{"compound": "BaSiF₆", "space_group": "Fm3̄m, no. 225", "method": "r²SCAN", "bulk over shear modulus": 2.92, "longitudinal sound speed [km/s]": 4.88, "transverse sound speed [km/s]": 2.37, "mean sound speed [km/s]": 2.66, "Debye temperature [K]": 293, "minimum lattice thermal conductivity [W/(m K)]": 0.73}